DFT results

[TPSS] B2 CoSi: total spin moment per formula unit = 0.66 μB
[r²SCAN] CuMn₃Cr₄O₁₂ (space group Imm2, No. 44) (remark: the magnetic order is undecided): total spin moment per formula unit = 22.0 μB
[r2SCAN+rVV10] KNi₃PbS₂ (space group R3̄m, No. 166) (remark: the magnetic order is undecided): total spin moment per formula unit = 1.00 μB
[r²SCAN] PtCuAs (space group C2/m): total spin moment per formula unit = 0.00 μB
[vdW-DF2] Heusler FeCo2In (space group Fm-3m): total spin moment per formula unit = 5.13 μB
[r²SCAN] SnRuSbO₆ (space group P4₂nm, No. 102): total spin moment per formula unit = 0.00 μB
[r²SCAN] V5GeSi2 (space group I4/mcm): total spin moment per formula unit = 0.00 μB
[r²SCAN] Li3PdH7 (space group R3m): total spin moment per formula unit = 0.00 μB
[r²SCAN] KBaFeO2 (space group P4/nmm) (remark: the magnetic order is undecided): total spin moment per formula unit = 3.0 μB
[r2SCAN+SOC] ScMnRhPt (space group F4̄3m, No. 216): total spin moment per formula unit = 4.87 μB
[TPSS] TiAlSb₂ (space group P4̄m2, No. 115) (remark: another spin order may be lower): total spin moment per formula unit = 1.00 μB
[PBEsol] Co₆BGe₂ (space group P6̄2m, No. 189) (remark: another spin order may be lower): total spin moment per formula unit = 5.27 μB